compound	symmetry	functional	result
Zr3Al3C5	P63/mmc	DFT-r2SCAN	volume of the unit cell 268.2 Å³; number of atoms in the cell 22
LiSmS2	R-3m	DFT-r2SCAN	unit cell volume (hexagonal axes, 12 atoms) 257.9 Å³
IrGa3	P42/mnm	revPBE	unit cell volume (Z = 4) 299.1 Å³
PbMnTeO6	P312	r²SCAN+U	conventional cell volume (9 atoms) 122.8 Å³; volume per atom 13.64 Å³
Pb2Hg2SeTe3	P-4m2	MS1	volume of the unit cell 310.9 Å³; number of formula units Z 1; volume per atom 38.86 Å³
Tl2MgO4	P4_122	DFT-r2SCAN	cell volume 382.2 Å³; number of formula units Z 4
MgPd2Zn	Fm-3m	DFT-PBEsol	unit cell volume 231.5 Å³; number of formula units Z 4
GeH	P4_2/mmc	DFT-PBEsol	volume of the conventional unit cell (4 atoms) 46.43 Å³
K8Tl3Nb2O6F9	I4/mmm	DFT-r2SCAN	unit cell volume 1012 Å³; number of formula units Z 2
GaAlNSb	P3m1	DFT-r2SCAN	unit-cell volume 76.35 Å³; number of atoms in the cell 4
Ba3SrTaNbO9	P3m1	MACE-MPA-0 (machine-learned potential)	cell volume V (Z = 1) 243.7 Å³
CsCuUTe3	Cmcm	r²SCAN+rVV10	unit-cell volume 833.0 Å³; number of formula units Z 4
CdGa2SnAs4	I-42m	DFT-r2SCAN	unit cell volume (16 atoms) 407.1 Å³
CuPSe	Pmn21	HSEsol	volume of the unit cell (Z = 2) 103.0 Å³
L10 VIr	-	PET-OMat-S (machine-learned potential)	unit-cell volume 27.81 Å³; number of formula units Z 1; volume per atom 13.91 Å³
Y3NiZn	Fmmm	DFT-r2SCAN	unit-cell volume (40 atoms) 928.4 Å³; volume per atom 23.21 Å³